GaN by GFN1-xTB (tight binding) -> K<sub>0</sub> 98 GPa [experimental value: bulk modulus 203 GPa (wurtzite)]
SrCd<sub>2</sub>Sb<sub>2</sub> in P-3m1, No. 164 by PET-OMAD-S (machine-learned potential) -> C<sub>44</sub> 9.57 GPa, polycrystalline Poisson's ratio ν (Hill average) 0.326, v<sub>L</sub> (polycrystal) 3.164 km s⁻¹, speed of sound (shear waves, polycrystal) 1.608 km s⁻¹, θ<sub>D</sub> from the mean sound velocity 173.5 K
ScAlN<sub>2</sub> in P-4m2, No. 115, -0.75% biaxial strain parallel to (100) by DFT-PBEsol -> min. optical phonon freq. at Γ (imag. as negative) 267.4 1/cm, directionally averaged lattice thermal conductivity κ<sub>L</sub> at room temperature 83.31 W m-1 K-1, κ<sub>L</sub> (⊥ c, 300 K) 97.14 W m-1 K-1, c-axis component of the lattice thermal conductivity tensor at room temperature 55.66 W m-1 K-1, average κ<sub>L</sub> at room temperature (isotopically pure) 83.38 W m-1 K-1
Br2NbSSe in C2/m, two-dimensional structure, 2-layer-thick film by MACE-MPA-0+D3(BJ) (machine-learned potential) -> cleaving energy 0.36 J/m^2
zinc-blende AlP in F-43m, +1.6% biaxial strain in the (110) plane by DFT (LDA) -> volume 20.5 Å^3/atom
LuZnSn in F-43m, No. 216 by DFT-PBEsol -> formation energy -0.34 eV/atom
Zn<sub>2</sub>SiO<sub>4</sub> in Fd-3m, No. 227 by LDA+U -> direction-averaged hole mass m<sub>h</sub> (harmonic mean) 1.064 m_e
CsGaOBr2 in Pnma by DFT-HSE06 -> calculated E<sub>g</sub> 4.99 eV
rutile SnO<sub>2</sub> in P4<sub>2</sub>/mnm, No. 136 by PBEsol+D3 -> min. optical phonon freq. at Γ (imag. as negative) 39.25 1/cm
MnO(OH) in Pnma, No. 62, double counting: following, kelvin: 600 by PBEsol+DMFT at 600 K -> magnetic-ion character at the poorer band edge in DMFT, set to 0 if gapless or if a wide band determines the gap 65 %
KTlPb<sub>2</sub>S<sub>3</sub> in C2/m, No. 12 by r2SCAN+rVV10 -> volume 28.8 Å^3/atom
Hf<sub>2</sub>ZrTiN<sub>4</sub> in I4/mmm, No. 139 by DFT-PBEsol -> min. optical phonon freq. at Γ (imag. as negative) 127.7 1/cm, phonon contribution to the basal-plane electrical resistivity at room temperature 18.15 μΩ cm, phonon-induced electrical resistivity in the c direction at room temperature 17.25 μΩ cm, dimensionless electron–phonon coupling λ<sub>el</sub>-ph 0.850, electron mean free path at room temperature 3.932 nm
Al by PBE+D3(BJ) -> K<sub>0</sub> 85 GPa [experimental value: bulk modulus 75 GPa (pure, soft)]
K<sub>2</sub>HfTeO<sub>6</sub> in Fm-3m, No. 225 by r2SCAN+rVV10 -> density 6.26 g/cm^3, formation energy with respect to competing phases -76 meV per atom, cohesive energy 5.17 eV/atom
Sc2InN3 in I4/mmm, -1.2% uniaxial strain along [001] by DFT-PBEsol -> K<sub>0</sub> 205 GPa
Cs<sub>6</sub>SrS<sub>4</sub> in P6<sub>3</sub>mc, No. 186 by DFT-r2SCAN -> formation energy -1.44 eV/atom
demicheleite-(I) (BiSI) by r2SCAN+rVV10 -> static dielectric constant 38.5
CsRbGeF<sub>6</sub> in P3m1, No. 156 by DFT-HSE06 -> net magnetic moment μ 0.00 μB/atom
InAlP<sub>2</sub> in P3m1, No. 156, +0.8% biaxial strain parallel to (0001) by DFT-PBEsol -> lattice parameter a 4.031 Å, c 6.559 Å, density 3.665 g/cm^3, average nearest-neighbor distance 2.419 Å, shortest center-to-vertex distance in the In coordination polyhedron 2.509 Å, longest In–neighbour distance in the first coordination sphere 2.552 Å
MoGa<sub>2</sub> in I4/mmm, No. 139 by DFT-r2SCAN -> calculated E<sub>g</sub> 0.00 eV
GeBi<sub>2</sub>Sb<sub>2</sub>S<sub>7</sub> in P-3m1, No. 164 by HSE06@PBE -> calculated direct gap E<sub>g</sub>,dir 0.854 eV
Be<sub>2</sub>GeO<sub>4</sub> in I-42d, No. 122, temperature: 900, bands: hse06, carriers: electrons, doping: 19 by r2SCAN's bands fitted to HSE06's (with spin-orbit coupling) -> E<sub>CBM</sub> − E<sub>VBM</sub> of the bands used (HSE06+SOC) 6.01 eV
IrZn in Pm-3m by DFT-r2SCAN -> net magnetic moment μ 0.00 μB/atom
Ta<sub>4</sub>VSb<sub>4</sub> in I4/m, No. 87 by DFT-r2SCAN -> net magnetic moment μ 0.00 μB/atom